tetragonal GaNbTe (P4/nmm, No. 129) was studied in r2SCAN+rVV10, where its unit cell volume equals 116.9 Å³ and its number of formula units Z equals 2.
diamond cubic Si (Fd-3m) was studied in AM05, where its unit cell volume (8 atoms) equals 160.7 Å³.
Within DFT (r2SCAN), tetragonal AgAuIn4 (I422, No. 97) is found to have a unit cell volume (12 atoms) of 267.3 Å³.
rhombohedral Cs3GaF6 (R-3, No. 148) was studied in DFT (r2SCAN), where its unit cell volume (hexagonal axes) equals 620.7 Å³, its number of formula units Z equals 3 and its volume per atom equals 20.69 Å³.
trigonal Mn2VF6 (P-31m, No. 162) was studied in DFT (r2SCAN), where its unit cell volume equals 111.6 Å³, its number of atoms in the cell equals 9 and its volume per atom equals 12.40 Å³.
Within DFT (r2SCAN), Rb3NaEr2(IO3)F9 (R3m) is found to have a unit cell volume (hexagonal axes, Z = 3) of 1009 Å³ and a volume per atom of 17.71 Å³.
Within r2SCAN+rVV10, Sc5S7 (C2/m) is found to have a unit cell volume (24 atoms) of 458.2 Å³.
In2Al2NSb3 (P3m1) was studied in SCAN+rVV10, where its unit cell volume equals 213.8 Å³ and its number of formula units Z equals 1.
Within DFT (r2SCAN), CsCl-type PdMg (Pm-3m, No. 221) is found to have a unit cell volume (Z = 1) of 31.30 Å³.
cubic Fr2LuAgI6 (Fm-3m, No. 225) was studied in DFT (PBEsol), where its unit cell volume equals 1645 Å³, its number of atoms in the cell equals 40 and its volume per atom equals 41.13 Å³.
Ba2LaAcO4I2 (Amm2) was studied in MACE-MPA-0 (machine-learned potential), where its unit cell volume equals 545.0 Å³ and its number of formula units Z equals 2.
Within r2SCAN+D3, C14 HfMn2 (P63/mmc) is found to have a unit cell volume (Z = 4) of 186.6 Å³.
hexagonal PbTiTeO6 (P-6c2, No. 188) was studied in MACE-MPA-0 (machine-learned potential), where its unit cell volume equals 264.1 Å³ and its number of atoms in the cell equals 18.
hexagonal AgSn3 (P-6m2, No. 187) was studied in DFT (PBEsol), where its unit cell volume (4 atoms) equals 95.38 Å³ and its volume per atom equals 23.85 Å³.
orthorhombic CaMg (Cmmm, No. 65) was studied in MEAM (force field), where its unit cell volume equals 121.4 Å³, its number of formula units Z equals 2 and its volume per atom equals 30.35 Å³.
fcc elemental lithium was studied in revPBE, where its unit cell volume equals 84.30 Å³ and its number of atoms in the cell equals 4.
trigonal CsPd2Te3 (P-3m1, No. 164) was studied in r2SCAN+rVV10, where its unit cell volume equals 394.4 Å³ and its number of atoms in the cell equals 12.
hexagonal TaNbS3 (P6322, No. 182) was studied in DFT (r2SCAN), where its unit cell volume equals 369.8 Å³ and its number of formula units Z equals 4.
monoclinic SnPtS4 (P2/m, No. 10) was studied in PBE+D3(BJ), where its unit cell volume equals 119.9 Å³ and its number of atoms in the cell equals 6.
Within DFT (r2SCAN), orthorhombic ZrCoGe (Pnma, No. 62) is found to have a unit cell volume of 187.3 Å³, a number of formula units Z of 4 and a volume per atom of 15.61 Å³.
Within DFT (r2SCAN), rhombohedral MgTi3Ni4 (R-3m, No. 166) is found to have a unit cell volume (hexagonal axes, Z = 3) of 323.5 Å³ and a volume per atom of 13.48 Å³.
Within DFT (PBEsol), Sr4Cu2N (I4/mmm) is found to have a unit cell volume of 396.2 Å³, a number of formula units Z of 2 and a volume per atom of 28.30 Å³.
SnGe (P63mc) was studied in DFT (r2SCAN), where its unit cell volume (4 atoms) equals 115.0 Å³ and its volume per atom equals 28.74 Å³.
Within DFT (PBE), Cs2HgSn (Cmcm) is found to have a unit cell volume (Z = 4) of 775.7 Å³ and a volume per atom of 48.48 Å³.
triclinic Y2Se3S (P1, No. 1) was studied in hybrid DFT (HSE06), where its unit cell volume equals 153.2 Å³ and its number of formula units Z equals 1.
Within DFT (r2SCAN), Sc5MgCoRu (Cm) is found to have a unit cell volume (32 atoms) of 643.5 Å³ and a volume per atom of 20.11 Å³.
Within DFT (r2SCAN), YV2Ru3 (P4/mmm) is found to have a unit cell volume (6 atoms) of 92.93 Å³.
Within SevenNet-l3i5 (machine-learned potential), HfTiN (Cmmm) is found to have a unit cell volume (Z = 4) of 168.2 Å³.
Tm6Cu2Al (Immm) was studied in r2SCAN+rVV10, where its unit cell volume (36 atoms) equals 858.6 Å³ and its volume per atom equals 23.85 Å³.
Ti3AlC (Pm-3m) was studied in LAK, where its unit cell volume (Z = 1) equals 74.34 Å³.
cubic SrZrRhAl (F-43m, No. 216) was studied in vdW-DF-cx, where its unit cell volume equals 308.8 Å³ and its number of atoms in the cell equals 16.
rhombohedral CH6BF4N3 (R3m, No. 160) was studied in HSE06+D3, where its unit cell volume (hexagonal axes, Z = 3) equals 404.1 Å³.